First-principles data

[GGA-PBE] hexagonal BaCdMn2O6 (space group P-6m2): unit cell volume = 130.9 Å³, number of formula units Z = 1, volume per atom = 13.09 Å³
[r2SCAN+D3(BJ)] rhombohedral SnZrI6 (space group R-3): unit cell volume (hexagonal axes, Z = 3) = 955.0 Å³
[MACE-MPA-0+D3(BJ) (machine-learned potential)] trigonal YAlSe3 (space group P3m1): cell volume (5 atoms) = 132.1 Å³
[MACE-MPA-0 (machine-learned potential)] tetragonal CuO (space group P4_2/mmc): conventional cell volume = 44.76 Å³, number of atoms in the cell = 4
[r²SCAN] cubic Rb2GaAlF6 (space group Fm-3m): unit cell volume = 642.0 Å³, number of formula units Z = 4
[HSE06] orthorhombic AgNbSe3 (space group Cmcm): unit-cell volume (20 atoms) = 428.2 Å³
[SevenNet-l3i5 (machine-learned potential)] GaAlAs2 (space group P3m1): unit cell volume = 94.83 Å³, number of formula units Z = 1
[r2SCANh] triclinic Be8Cd8Sn16SbP31 (space group P1): cell volume V = 1449 Å³, number of atoms in the cell = 64
[r²SCAN] SrPd2Al (space group Pmmn): volume of the unit cell (Z = 2) = 177.3 Å³
[r²SCAN] RuRhGa2 (space group Fm-3m): unit cell volume (16 atoms) = 215.0 Å³
[r²SCAN] cubic NaScPt2 (space group Fm-3m): unit cell volume (16 atoms) = 273.4 Å³
[r²SCAN] trigonal CaMg5P4 (space group P-3m1): unit-cell volume = 204.9 Å³, number of formula units Z = 1